| formula | space group | method | result | lab value |
|---|---|---|---|---|
| Ca2MgCu4Si3 | P-4m2 | r2SCAN | energy above the ground-state hull 45 meV per atom; cohesive energy E_c 3.88 eV per atom; total density of states (TDOS) at E_F 0.38 per eV per atom; bare electronic specific heat coefficient γ 9.0 mJ/(mol K²); mass density 4.37 g/cm^3 | - |
| Cr3Tc2C4 | R3m | a learned potential, quasi-harmonic to first order, at constant pressure, without any electrons' part, on a structure that the potential relaxed and DFT didn't | heat capacity at constant pressure at 300 K by a learned potential 159.3 J/(mol K) | - |
| hcp Tb | P6₃/mmc | r2SCAN | total density of states (TDOS) at E_F 1.19 per eV per atom; bare electronic specific heat coefficient γ 2.81 mJ/(mol K²); mass density 8.08 g/cm^3; net magnetisation without the 4f contribution 0.00 μB per formula unit | Sommerfeld coefficient = 4.1 mJ/(mol K²), density = 8.27 g/cm³ (hcp) |
| Mn₃VTiZr | P4mm | PBEsol+DMFT at 600 K with a fixed double counting | magnetic-ion character at the poorer band edge in DMFT, set to 0 if gapless or if a wide band determines the gap 0.00 %; electronic heat capacity coefficient by DMFT 47.4 mJ/(mol K²) | - |